Calculated properties

Compound & Space group & System & Functional & Remark & Result \\
\hline
CrMoP$_{2}$ & P$\bar{3}$m1, trigonal & (1,1) superlattice & DFT (LDA) & - & density of states within about 0.4 eV of the Fermi level 0.539 states/eV per atom \\
zinc-blende ZnS & F$\bar{4}$3m, cubic & H–H complex (H$_{i}$–H$_{i}$) & DFT-HSE06 & - & binding energy (positive if they attract) (Fermi level at the valence band's top) -0.41 eV; binding energy (positive if they attract) (Fermi level at mid-gap) 1.60 eV; binding energy (positive if they attract) (Fermi level at the conduction band's bottom) 0.29 eV; binding energy (positive if they attract) (between neutral defects) 3.67 eV \\
Ti$_{2}$PdPtCu$_{2}$Ga$_{2}$ & P$\bar{4}$m2, tetragonal & - & DFT-r2SCAN & - & permittivity at 633 nm (ε1) 4.1; permittivity at 633 nm (ε2) 17 \\
palladium diselenide & P2$_{1}$/c, monoclinic & O substitutional on Se, Δμ at the growth limit of lowest defect ΔH$_{f}$ & r2SCAN+rVV10 with HSE06 band edges & - & formation energy with Fermi level at valence band top (charge 0) 1.06 eV; formation energy with Fermi level at valence band top (charge -1) 2.29 eV; formation energy with Fermi level at valence band top (charge -2) 3.57 eV \\
melt-quenched amorphous Hf$_{16.67}$Si$_{16.67}$O$_{66.67}$ (at.%) & - & Ge substitutional on Si, arithmetic mean over sites & DFT-HSE06 & this method failed its lab check; a learned potential made the glass & effective correlation energy U (charge -1) -1.70 eV \\
La$_{2}$RuIr$_{5}$ & P$\bar{3}$m1, trigonal & (10$\bar{1}$1) facet & r2SCAN+rVV10 & - & surface energy 2.2 J/m2 \\
NH4VO2(SO4)·3H2O & P21 & - & r2SCAN+rVV10 & - & energy above hull 10 meV/atom; cohesive energy 4.10 eV/atom; density 2.22 g/cm³ \\
ThMgAsN & R-3m & - & DFT-r2SCAN & - & energy of formation -1.5 eV/atom \\
AgAlSeS & Cc, monoclinic & electrons in the conduction band & HSE06 + spin-orbit coupling & - & Seebeck coefficient at 300 K (doping 1e+18 per cm³) -290 μV/K; Seebeck coefficient at 300 K (doping 1e+19 per cm³) -118 μV/K; Seebeck coefficient at 300 K (doping 1e+20 per cm³) -31 μV/K \\
Hf2NiAg & Fm-3m & - & DFT-HSE06 & - & density of states within about 0.2 eV of the Fermi level 0.918 states/eV per atom; mean Fermi velocity 4.043 10⁵ m/s \\
calcite-type FeBO3 & R-3c & - & DFT-HSE06 & - & calculated least direct gap 3.67 eV \\
Cd2FeSbO6 & R3 & - & DFT-r2SCAN & - & free path beyond which half of the heat is carried at 300 K by the Boltzmann equation in r2SCAN 63.0 nm; share of the heat-carrying phonons' scattering that is by four-phonon collisions at 300 K by the Boltzmann equation in r2SCAN 7.2 % \\
dimolybdenum nitride & Pmmn, orthorhombic & - & DFT-r2SCAN & - & plasma frequency 4.36 eV; rms Fermi velocity 5.15 ×10⁵ m/s; resistivity times mean free path 13.8 ×10⁻¹⁶ Ω m²; lowest plasma frequency 2.97 eV; highest plasma frequency 6.00 eV; resistivity times mean free path along best axis 7.67 ×10⁻¹⁶ Ω m² \\
stannite copper zinc germanium sulfide & - & (001) facet & HSE06, as a correction to r2SCAN+rVV10 & - & surface ionisation energy by HSE06 at the most stable face 5.34 eV; surface electron affinity by HSE06 3.49 eV \\
a-Ta$_{46}$Ti$_{44}$Ni$_{10}$ (at.%) & - & - & DFT-r2SCAN & a learned potential made the glass; some cells are partly ordered & density 10.7 g/cm³ \\
ZnInGaSe$_{2}$S$_{2}$ & C2, monoclinic & - & DFT-r2SCAN & - & highest polar longitudinal frequency 355 cm-1 \\
P63/mmc BN(0001) on Pnma Ca2Si(100) & - & - & r2SCAN+rVV10 & - & work of separation 0.29 J/m²; shortest distance across 2.97 Å; interface dipole -0.73 eV \\
pyrochlore thulium titanate & - & - & DFT-r2SCAN & - & distance to the next conduction band 0.06 eV; hole mass 1.2 m_e; hole density of states mass 5.2 m_e; effective density of valence states at 300 K 3e+20 per cm³ \\
Cu$_{7}$Si & Fm$\bar{3}$m, cubic & +1% axial strain in the [110] direction & DFT (LDA) & - & lowest optical phonon at the zone centre (negative if imaginary) 92.61 cm⁻¹ \\
AgV$_{2}$O$_{5}$ & Pnma, orthorhombic & - & r2SCAN+U & - & net moment 0.0 μB/atom \\
CsCaInBr$_{6}$ & P312, trigonal & - & r2SCAN+rVV10 shifted to the HSE06 gap & - & refractive index at long wavelengths 1.73; electronic permittivity 2.99; refractive index at 589 nm 1.77; birefringence at long wavelengths 0.009; birefringence at 589 nm 0.013; Abbe number 26 \\
Cu(001)/C-terminated W$_{2}$C(110) & - & - & r2SCAN+rVV10 & - & work of separation 2.87 J/m²; work of adhesion (at most twice the metal's surface energy) 2.87 J/m²; contact angle 65.2 degrees; spacing 1.83 Å \\
Y6Ag5Zn & Cmmm & - & DFT-r2SCAN & - & field gradient Vzz (Zn) 0.48 ×10²¹ V/m²; field gradient's asymmetry (Zn) 0.98; quadrupole coupling size (Zn) 1.42 MHz; highest NQR line (Zn) 0.377 MHz \\
AuPS4 & P-1 & (01-1) surface, ending in S over S and S, from the bulk band edges & r2SCAN+rVV10 & - & surface electron affinity 4.8 eV \\
Ti3Pt3Pb2Si & P3m1 & - & SCAN+rVV10 & - & energy of formation -0.9 eV/atom \\
KF·2H$_{2}$O & Pmc2$_{1}$, orthorhombic & Cl substitutional on O, site at 0 0.3 0.29, multiplicity 2, Wyckoff letter a & r2SCAN+rVV10 with HSE06 band edges & - & transition level above valence band (+1/-1) 4.24 eV; transition level below conduction band (+1/-1) 3.03 eV \\
TiW$_{7}$ & P4/mmm, tetragonal & - & PBEsol + spin-orbit coupling & - & electron phonon coupling lambda 0.18; three lowest branches share of lambda 14 %; superconducting temperature 0.00 K; superconducting temperature anisotropic 0.00 K; Sommerfeld coefficient with phonon enhancement 9.0 mJ/(K² mol of formula units); states of both spins at Fermi level 0.40 per eV per atom \\
melt-quenched amorphous (HfO$_{2}$)$_{0.832}$(Al$_{2}$O$_{3}$)$_{0.081}$(ZrO$_{2}$)$_{0.086}$ & - & - & r2SCAN+rVV10 & a learned potential made the glass & density 8.51 g/cm³ \\
BaNi$_{4}$Sb$_{12}$ & Im$\bar{3}$, cubic & - & DFT-r2SCAN & - & interband ε2 (3 eV) 21; interband ε2 (5 eV) 6.6 \\
Ba$_{2}$LuUO$_{6}$ & I4/m, tetragonal & - & r2SCAN+U & - & volume 16 Å³/atom \\
Li$_{8}$PtO$_{6}$ & R$\bar{3}$, rhombohedral & at 300 kelvin & DFT-r2SCAN & - & cubic forces at classical thermal displacements percent of harmonic 19; four phonon percent of heat carrying phonons scattering 10; tunnelling percent of conductivity 16 \\
Ba$_{2}$RuRhSi$_{2}$ & P$\bar{4}$m2, tetragonal & - & r2SCAN+rVV10 & - & bulk modulus 33 GPa \\